{"formula": "AgBi₂Te₄", "sg": "P-3m1", "case": "(0001) facet", "xc": "RPBE", "energy of adsorption of CO (GGA-RPBE) [eV]": -0.01}